DFT results

r2SCAN meta-GGA gives K2Cu5(OH)4Cl8·2H2O (Pc, monoclinic) an elastic constant (C46) of 1.4 GPa.

r2SCAN meta-GGA gives Nb3GeC (Cmcm) an elastic constant (C11) of 348 GPa, an elastic constant (C12) of 169 GPa, an elastic constant (C13) of 149 GPa, an elastic constant (C22) of 279 GPa, an elastic constant (C23) of 160 GPa and an elastic constant (C33) of 416 GPa.

r2SCAN meta-GGA gives MgCu2SiTeSe3 (Cm, monoclinic) an elastic constant (C44) of 34.7 GPa, an elastic constant (C55) of 34.6 GPa, an elastic constant (C66) of 15.9 GPa, an elastic constant (C15) of 1.3 GPa, an elastic constant (C25) of -0.5 GPa and an elastic constant (C35) of 1.2 GPa.

r2SCAN meta-GGA gives Ga2VTi3 (Cmmm, orthorhombic) an elastic constant (C44) of 97.7 GPa, an elastic constant (C55) of 108 GPa and an elastic constant (C66) of 56.0 GPa.

r2SCAN meta-GGA gives RuZr3O (Cmcm, orthorhombic) an elastic constant (C11) of 294 GPa, an elastic constant (C12) of 119 GPa, an elastic constant (C13) of 98.3 GPa, an elastic constant (C22) of 243 GPa, an elastic constant (C23) of 128 GPa and an elastic constant (C33) of 277 GPa.

r2SCAN meta-GGA gives TiLa2SrN4 (Cmcm, orthorhombic) an elastic constant (C11) of 187 GPa, an elastic constant (C12) of 49.1 GPa, an elastic constant (C13) of 72.7 GPa, an elastic constant (C22) of 158 GPa, an elastic constant (C23) of 66.2 GPa and an elastic constant (C33) of 202 GPa.

r2SCAN+U gives IrFeO5 (P-1, triclinic) an elastic constant (C45) of -2.5 GPa, an elastic constant (C46) of 0.5 GPa and an elastic constant (C56) of -28.6 GPa.

r2SCAN+rVV10 and HSE06 gives GdKGeS4 (P21, monoclinic) an elastic constant (C11) of 77.6 GPa, an elastic constant (C12) of 15.2 GPa, an elastic constant (C13) of 13.6 GPa, an elastic constant (C22) of 70.6 GPa, an elastic constant (C23) of 10.4 GPa and an elastic constant (C33) of 42.6 GPa.